First-principles data

We ran PBEsol+DMFT at 600 K with a fixed double counting on In2HfTi2Mo4S14 [No. 149] (double counting: fixed, bands: pbesol, kelvin: 600) and found that its DMFT magnetic-ion character of the band-edge states (lesser of the two edge values, 0 if there is no gap or a broad band defines it) is 0.00 %.
When TcMnOs6 [No. 187] (double counting: fixed, kelvin: 600) is calculated with PBEsol+DMFT at 600 K with a fixed double counting, the DMFT magnetic-ion character of the band-edge states (lesser of the two edge values, 0 if there is no gap or a broad band defines it) is 0.00 %.
When CoPd6Te [Fm-3m] (double counting: fixed, bands: pbesol, kelvin: 600) is calculated with PBEsol+DMFT at 600 K with a fixed double counting, the DMFT magnetic-ion character of the band-edge states (lesser of the two edge values, 0 if there is no gap or a broad band defines it) is 0.00 %.
When TiTaCo6 [Fm-3m] (double counting: fixed, bands: r2scan, kelvin: 600) is calculated with r²SCAN+DMFT at 600 K with a fixed double counting, the DMFT magnetic-ion character of the band-edge states (lesser of the two edge values, 0 if there is no gap or a broad band defines it) is 0.00 %.
When Co3Ni [P63/mmc] (double counting: fixed, bands: r2scan, kelvin: 1500) is calculated with r²SCAN+DMFT at 1500 K with a fixed double counting, the DMFT magnetic-ion character of the band-edge states (lesser of the two edge values, 0 if there is no gap or a broad band defines it) is 0.00 %.
When NdFeRu [No. 74] is calculated with r²SCAN+DMFT at 600 K with a fixed double counting (remark: 4f levels left out; 4f moments left out), the DMFT magnetic-ion character of the band-edge states (lesser of the two edge values, 0 if there is no gap or a broad band defines it) is 0.00 % and the site-averaged persistent magnetic moment μ_Fe in DMFT is 1.86 μB.
We ran r²SCAN+DMFT at 600 K with a fixed double counting on CrB [Cmcm] (double counting: fixed, bands: r2scan, kelvin: 600) and found that its DMFT magnetic-ion character of the band-edge states (lesser of the two edge values, 0 if there is no gap or a broad band defines it) is 0.00 %.
When Nb5Si3 [No. 140] is calculated with PBEsol+DMFT at 600 K with a fixed double counting, the DMFT magnetic-ion character of the band-edge states (lesser of the two edge values, 0 if there is no gap or a broad band defines it) is 0.00 %.